{"compound": "Mo₂N₃", "space_group": "Cm", "method": "DFT (r2SCAN)", "resistivity times mean free path along worst axis [×10⁻¹⁶ Ω m²]": 283}